Formula; Space group; Case; Theory; Remark; Result
MeCN; Cmc2_1, #36; -; r2SCAN+rVV10 shifted to the HSE06 gap; -; "static index of refraction (electronic only) 1.60; optical dielectric constant 2.56; refractive index at a wavelength of 589 nm 1.62; Δn(λ → ∞) 0.194; birefringence Δn at 589 nm 0.205; Abbe value 55"
Ag3Au3Zn4; C2/m, #12; -; hybrid DFT (HSE06); -; density of states within about 0.4 eV of the Fermi energy 0.230 states/eV per atom
amorphous Si80La20 oxynitride with 62% N; -; -; r2SCAN+rVV10; a learned potential made the glass; "volumetric mass density 3.771 g/cm3; modulus of elasticity 140.312 GPa; ⟨CN_cation⟩ 4.604; bond length (mean) 1.980 angstrom; ΔEf -1.920 eV atom⁻¹"
BaCoSO; P2_1/m, #11; Sr(Ba), 1/8 substitution; BEEF-vdW; -; "net spin magnetization integrated over the cell 0.001 Bohr magnetons; highest spin moment of any atom 2.141 Bohr magnetons"
ThOI2; R3m; sheet, 4 layers; r2SCAN+D3(BJ); -; cleaving energy 0.3 J m-2
MnFe2Ir; P4/mmm, #123; -; DFT (r2SCAN); -; "elastic constant C11 277 GPa; elastic constant C12 183 GPa; elastic constant C13 118 GPa; elastic constant C33 269 GPa; elastic constant C44 141 GPa; elastic constant C66 182 GPa"
4H-silicon carbide; P6_3mc, #186; Ga(Si)–Ge(Si) complex; DFT (r2SCAN); -; (0/-) thermodynamic transition level above the valence band edge 0.13 eV
Sr3Ga4O9; P-1, #2; -; DFT (r2SCAN); -; computed band gap 3.5 eV
SrCa2PbTe3Se; Pm, #6; -; DFT (r2SCAN); -; "highest Γ-point phonon frequency of the simulation cell 204.6 cm^-1; enthalpy of mixing ΔH_mix from the P2/m end members SrCa2PbTe4 and SrCa2PbSe4 20.12 meV per atom"
YTaFe2; P4/mmm, #123; -; DFT (r2SCAN); -; "real part of the dielectric function at 633 nm 1.9; imaginary part of the relative permittivity at 633 nm 18"
CdHgZn2Se4; P3m1, #156; +6.75% shear deformation between [11-20] and [1-100]; DFT (r2SCAN); without LO-TO splitting; top zone-centre optical mode 226 cm^-1
MgSc3Ag2; P4/mmm, #123; in the unit cell of MgSc3Pd2; MS1; -; density of states within about 0.2 eV of the Fermi energy 0.776 states/eV per atom
Sc2S2O6ClF; Pm, #6; -; DFT (r2SCAN); -; "⟨ε∞⟩ 3.027; directionally averaged long-wavelength refractive index 1.740"
TiNi; P31m; -; DFT (r2SCAN); -; "plasma energy ħω_p 2.39 eV; root-mean-square Fermi velocity 2.04 ×10⁵ m/s; ρ·λ 19.8 ×10⁻¹⁶ Ω m²; smallest principal plasma frequency 2.06 eV; maximum plasma frequency 2.95 eV; ρ0λ along the best axis 12.8 ×10⁻¹⁶ Ω m²"
CaSbS2I; C2/m, #12; -; r2SCAN+rVV10; -; normalized first moment of the occupied I 5p projected density of states about the VBM -1.33 eV
Y3PtGa3Ge2; P-62m; -; DFT (r2SCAN); -; "occupation n_4p per Ga atom 2.2; mean energy of the filled gallium 4p states measured from the Fermi level -3.93 eV; occupation n_4s per Ge atom 1.3; mean energy of the filled germanium 4s states measured from the Fermi level -9.16 eV; occupation n_4p per Ge atom 2.9; mean energy of the filled germanium 4p states measured from the Fermi level -3.18 eV"
H-lanthanum borate; -; -; DFT (r2SCAN); -; computed band gap 4.7 eV
YCrI6; C2; -; hybrid DFT (HSE06); -; computed electronic band gap of a single layer 2.17 eV
gallium(III) arsenide; P4/nmm, #129; -; r2SCAN+rVV10; doubtful: it relaxed to a cell whose proportions differ from the given one's by over 8%; softest optical mode frequency at q = 0 (negative if unstable) 58.88 cm^-1
MgNi2O4; Cm; -; r2SCAN+U; -; magnetic moment per atom 0.1 Bohr magnetons per atom
TbGa3; Pm-3m, #221; -; DFT (r2SCAN); -; "mean Tb Bader volume 16.7 Å^3; mean Ga Bader volume 19.9 Å^3"
LiTc2Br8; P1, #1; -; r2SCAN+rVV10; -; "average QTAIM charge of Li 0.90 e; average QTAIM charge of Tc 1.29 e; average QTAIM charge of Br -0.43 e"
Na2CaV4O12; P4/nbm, #125; -; DFT (r2SCAN); -; "Na phonon band center 171 cm^-1; Ca phonon band center 200 cm^-1; V phonon band center 402 cm^-1; O phonon band center 433 cm^-1"
K2Cu2UTe4; C2/m, #12; -; r2SCAN+rVV10; -; cell volume per atom 30 Å³ per atom